Crystal	Space group	Method	Result
Ca2CoNi3	R-3m	DFT (PBE)	unit cell volume (hexagonal axes) 281.3 Å³; number of atoms in the cell 18
Re1 S2 Ta1 Te2	Imm2	DFT (PBEsol)	unit cell volume 533.3 Å³; number of formula units Z 4
CsIBr6	C2/m	r2SCAN+rVV10	unit cell volume 615.2 Å³; number of formula units Z 2
Ag3 O4 V1	R3c	DFT (r2SCAN)	unit cell volume (hexagonal axes, 48 atoms) 686.9 Å³; volume per atom 14.31 Å³
La1 Lu1 O3	P3m1	PBE+D3	unit cell volume 73.30 Å³; number of atoms in the cell 5; volume per atom 14.66 Å³
Cl2 Hf1 I4 K2	C2/m	DFT (r2SCAN)	unit cell volume (18 atoms) 678.8 Å³
LiMg2	R32	MEAM (force field)	unit cell volume (hexagonal axes, Z = 6) 396.4 Å³
Hf1 Mo2 Ti1 V3	C2/m	DFT (r2SCAN)	unit cell volume 433.0 Å³; number of atoms in the cell 28
ordered Hg0.75Zn0.25Se0.75Te0.25	Pm	optPBE-vdW	unit cell volume (8 atoms) 246.9 Å³
W	Im-3m	DFT (r2SCAN)	unit cell volume 31.81 Å³; number of atoms in the cell 2; volume per atom 15.90 Å³
Ca3 F2 Nb4 O12	C2/c	DFT (r2SCAN)	unit cell volume (84 atoms) 1063 Å³
Cl1 H1 Hg2 O1	P21/m	r2SCAN+D4	unit cell volume (Z = 2) 197.2 Å³; volume per atom 19.72 Å³
rutile GeO2	P42/mnm	PET-OMAD-S (machine-learned potential)	unit cell volume (Z = 2) 56.52 Å³
SnSi2CGe2	Imm2	DFT (PBEsol)	unit cell volume (Z = 2) 229.4 Å³; volume per atom 19.12 Å³
Si	Ia-3	LAK	unit cell volume (16 atoms) 298.7 Å³
Ta1 W3	Immm	SevenNet-l3i5 (machine-learned potential)	unit cell volume (Z = 2) 131.7 Å³
Hg6 S1 Se2 Te3	Pm	r2SCAN+rVV10	unit cell volume (Z = 1) 373.0 Å³; volume per atom 31.08 Å³
Li1 Mg1 N3 O6	R3m	DFT-LDA	unit cell volume (hexagonal axes) 346.0 Å³; number of formula units Z 3
Be3 Mg3 S8 Zn2	C2/m	MACE-MPA-0+D3(BJ) (machine-learned potential)	unit cell volume (Z = 2) 523.9 Å³
β-brass (CuZn)	-	revPBE	unit cell volume (Z = 1) 26.54 Å³
Ba2 N8 Si5	Pmn21	DFT (r2SCAN)	unit cell volume 378.3 Å³; number of atoms in the cell 30
Al1 Ba1 Ga1 Se4	P4/nbm	r2SCAN+rVV10	unit cell volume 400.1 Å³; number of atoms in the cell 14
Ge1 S1 Sc2	R-3m	DFT (r2SCAN)	unit cell volume (hexagonal axes, Z = 3) 233.8 Å³; volume per atom 19.48 Å³
Si1 Te1 Zr1	P4/nmm	PBE+D3(BJ)	unit cell volume (Z = 2) 123.0 Å³